First-principles data

We ran DFT-PBEsol on Co2Y2La in R-3m and found that its volume of the unit cell (hexagonal axes) is 364.8 Å³, its number of formula units Z is 3 and its volume per atom is 24.32 Å³.
We ran DFT-r2SCAN on In4GaB2P7 in Imm2 and found that its volume of the unit cell is 567.1 Å³ and its number of formula units Z is 2.
When Zr3Ba4O10 in I4/mmm is calculated with DFT-HSE06, the volume of the unit cell (Z = 2) is 530.4 Å³.
When Ge4SSeTe2 in R3m is calculated with MS2, the volume of the unit cell (hexagonal axes, 24 atoms) is 563.8 Å³ and the volume per atom is 23.49 Å³.
We ran DFT-PBEsol on In4Au5Ag3Mg2Ca2 in Cm and found that its volume of the unit cell (32 atoms) is 634.1 Å³.
When GaIn4P3As2 in R3m is calculated with PET-MAD-S 1.6 (machine-learned potential), the volume of the unit cell (hexagonal axes, 30 atoms) is 770.6 Å³.
We ran DFT-HSE06 on Sc3Te2Se2 in C2/m and found that its volume of the unit cell (Z = 2) is 352.4 Å³ and its volume per atom is 25.17 Å³.
When Pb2As2STe4 in R3m is calculated with r²SCAN+rVV10, the volume of the unit cell (hexagonal axes) is 802.4 Å³ and the number of formula units Z is 3.
When Zn6PdTi in C2/m is calculated with PET-OMAD-S (machine-learned potential), the volume of the unit cell is 224.8 Å³ and the number of formula units Z is 2.
When Pr2Fe3CuB4 in C222 is calculated with DFT-PBEsol, the volume of the unit cell is 244.4 Å³ and the number of atoms in the cell is 20.
When In11PtCe3 in P4/mmm is calculated with DFT-r2SCAN, the volume of the unit cell (15 atoms) is 376.4 Å³.
We ran DFT-r2SCAN on LiMo3N4 in Pc and found that its volume of the unit cell is 155.0 Å³, its number of atoms in the cell is 16 and its volume per atom is 9.690 Å³.
We ran DFT-r2SCAN on Hf2ZrCo3 in Cmmm and found that its volume of the unit cell is 193.6 Å³, its number of atoms in the cell is 12 and its volume per atom is 16.13 Å³.
When NaSnP in P63mc is calculated with vdW-DF3-opt2, the volume of the unit cell (Z = 2) is 152.2 Å³.
We ran r²SCAN+D3(BJ) on Ga6P2BiSb3 in P3m1 and found that its volume of the unit cell (Z = 1) is 311.7 Å³ and its volume per atom is 25.98 Å³.
When La3Ga5SiO14 in P3 is calculated with DFT-r2SCAN, the volume of the unit cell (Z = 1) is 294.9 Å³.
We ran PET-MAD-S 1.6 (machine-learned potential) on Pd2CaBaSi2 in Pmm2 and found that its volume of the unit cell is 142.5 Å³, its number of formula units Z is 1 and its volume per atom is 23.75 Å³.
We ran DFT-r2SCAN on Ir2Ba3Si4 in C2/m and found that its volume of the unit cell is 448.0 Å³, its number of atoms in the cell is 18 and its volume per atom is 24.89 Å³.
When Ni9O10 in P-1 is calculated with r²SCAN+U, the volume of the unit cell (19 atoms) is 178.8 Å³.
When InW3 in P4/mmm is calculated with DFT-HSE06, the volume of the unit cell is 68.27 Å³ and the number of formula units Z is 1.
We ran DFT-PBEsol on InSiO in R-3m and found that its volume of the unit cell (hexagonal axes) is 287.0 Å³ and its number of formula units Z is 6.
We ran DFT-r2SCAN on WTi15CuY15O56 in R-3m and found that its volume of the unit cell (hexagonal axes) is 3097 Å³ and its number of formula units Z is 3.
We ran DFT-r2SCAN on wurtzite-stannite Cu2ZnGeS4 in Pmn21 and found that its volume of the unit cell is 296.5 Å³ and its number of atoms in the cell is 16.
When CaLiRb2F6 in P4/mmm is calculated with DFT-r2SCAN, the volume of the unit cell (10 atoms) is 158.1 Å³ and the volume per atom is 15.81 Å³.
When AlYLaMg in F-43m is calculated with DFT-PBEsol, the volume of the unit cell is 416.3 Å³, the number of formula units Z is 4 and the volume per atom is 26.02 Å³.
We ran DFT-r2SCAN on chalcopyrite GaCuSe2 in I-42d and found that its volume of the unit cell (16 atoms) is 349.5 Å³.
When InAg3Zr in Cmcm is calculated with DFT-r2SCAN, the volume of the unit cell is 379.8 Å³ and the number of atoms in the cell is 20.
When MnFe3PtNi3 in Imm2 is calculated with DFT-r2SCAN, the volume of the unit cell (16 atoms) is 195.1 Å³.
When PtK2Br5 in P4/m is calculated with DFT-r2SCAN, the volume of the unit cell is 551.5 Å³, the number of formula units Z is 2 and the volume per atom is 34.47 Å³.
When Al4Pt5PdCa2 in Cmmm is calculated with DFT (LDA), the volume of the unit cell is 407.4 Å³ and the number of atoms in the cell is 24.
When rock-salt CsCl in Fm-3m is calculated with DFT-r2SCAN, the volume of the unit cell is 344.1 Å³ and the number of formula units Z is 4.
When Ga2PSb in P-4m2 is calculated with DFT-PBEsol, the volume of the unit cell is 95.97 Å³, the number of formula units Z is 1 and the volume per atom is 23.99 Å³.